Calculated properties

compound; space group; system; method; minimum optical phonon frequency ω_min at the Γ point (imaginary modes negative) [cm-1]
AcF₂I; P-3m1, trigonal; -2.4% uniaxial deformation along [1-100]; HSE06+D3(BJ); 35.67